AgSbTe in Pnma, #62 / r2SCAN+rVV10 / cell volume V (12 atoms): 391.3 Å³
Tl2HgSnSe4 in I-42m / r2SCAN+rVV10 / cell volume V: 448.3 Å³ / number of formula units Z: 2
AlCaGe2Mg in I-4m2, #119 / DFT-r2SCAN / cell volume V: 210.5 Å³ / number of formula units Z: 2
half-Heusler AsLiMg / PET-OMat-S (machine-learned potential) / cell volume V (Z = 4): 239.1 Å³
Si3Te4 in R-3m / r2SCAN+rVV10 / cell volume V (hexagonal axes, 21 atoms): 534.5 Å³ / volume per atom: 25.45 Å³
OTl2 in R-3m, #166 / revTPSS / cell volume V (hexagonal axes): 405.4 Å³ / number of formula units Z: 6 / volume per atom: 22.52 Å³
Ag6AuPt2 in C2/m, #12 / DFT-r2SCAN / cell volume V (Z = 2): 301.1 Å³
Hf3Nb2Sb3 in P4/mmm, #123 / DFT-r2SCAN / cell volume V (Z = 1): 175.7 Å³